Calculated properties

r²SCAN+rVV10 gives the cobalt platinum telluride CoPt₃Te₈ [#12] a minimum cobalt–tellurium bond distance d_min of 2.57 angstrom and a minimum platinum–tellurium bond distance d_min of 2.67 angstrom.

r2SCAN predicts that the sodium actinium ruthenium hydride NaAcRuH₆ [#156] has a minimum ruthenium–hydrogen bond distance d_min of 1.70 angstrom, a minimum sodium–hydrogen bond distance d_min of 2.37 angstrom and a minimum actinium–hydrogen bond distance d_min of 2.56 angstrom.

r2SCAN predicts that intermetallic HfZrZn₄ [#71] has a first-neighbor distance r(Zn–Zn) of 2.47 angstrom, a minimum hafnium–zinc bond distance d_min of 2.91 angstrom and a minimum zirconium–zinc bond distance d_min of 2.91 angstrom.

r2SCAN gives RbNaMo3O10 [Pnma] a minimum molybdenum–oxygen bond distance d_min of 1.70 angstrom, a minimum sodium–oxygen bond distance d_min of 2.33 angstrom and a minimum rubidium–oxygen bond distance d_min of 2.89 angstrom.

r2SCAN predicts that the neodymium scandium rhodium oxide Nd₂ScRhO₆ [#14] has a minimum rhodium–oxygen bond distance d_min of 2.05 angstrom, a minimum scandium–oxygen bond distance d_min of 2.07 angstrom and a minimum neodymium–oxygen bond distance d_min of 2.35 angstrom.

r²SCAN+rVV10 predicts that Cu₂Se₃O₆ [#2] has a minimum selenium–oxygen bond distance d_min of 1.69 angstrom and a minimum copper–oxygen bond distance d_min of 1.91 angstrom.

r2SCAN predicts that Mn4Te3Se [P-6m2] has a minimum manganese–selenium bond distance d_min of 2.78 angstrom and a minimum manganese–tellurium bond distance d_min of 2.88 angstrom.

r²SCAN+U+rVV10 predicts that the francium iron chloride FrFeCl₃ [#15] has a minimum iron–chlorine bond distance d_min of 2.45 angstrom and a minimum francium–chlorine bond distance d_min of 3.64 angstrom.

r2SCAN gives intermetallic CaCo₂Zn [#160] a first-neighbor distance r(Co–Co) of 2.32 angstrom, a minimum cobalt–zinc bond distance d_min of 2.44 angstrom and a minimum calcium–cobalt bond distance d_min of 2.97 angstrom.

r2SCAN predicts that the barium yttrium oxide Ba₂Y₂O₅ [#123] has a minimum yttrium–oxygen bond distance d_min of 2.11 angstrom and a minimum barium–oxygen bond distance d_min of 2.81 angstrom.

r²SCAN+rVV10 predicts that monoclinic GaTlS₂ has a minimum gallium–sulfur bond distance d_min of 2.27 angstrom and a minimum thallium–sulfur bond distance d_min of 3.23 angstrom.

r²SCAN+U predicts that the nickel cobalt plutonium oxide NiCoPuO₆ [#163] has a minimum cobalt–oxygen bond distance d_min of 1.91 angstrom, a minimum plutonium–oxygen bond distance d_min of 2.01 angstrom and a minimum nickel–oxygen bond distance d_min of 2.07 angstrom.